Computed values

formula, system, functional, linear specific heat coefficient γ [mJ/(mol K²)]
CuPt2, "film with its surfaces parallel to the (0001) planes, t ≈ 13 Å, outermost Pt atoms replaced with Ni", PBEsol+DMFT, 58.59